{"formula": "Ca2Sb", "sg": "I4/mmm", "case": "point defect Ge(Sb), in the growth limit that most favours this defect", "xc": "r2SCAN+rVV10 with HSE06 band edges", "remark": "further charges may be stable", "formation energy for EF in the middle of the band gap [eV]": 0.61}
{"formula": "GeRh4Sb3", "sg": "Pm", "xc": "DFT-r2SCAN", "absorptive part of the interband relative permittivity at 0.5 eV": 18, "absorptive part of the interband relative permittivity at 0.75 eV": 15, "absorptive part of the interband relative permittivity at 1 eV": 16, "absorptive part of the interband relative permittivity at 1.25 eV": 18, "absorptive part of the interband relative permittivity at 1.5 eV": 20, "absorptive part of the interband relative permittivity at 2 eV": 23}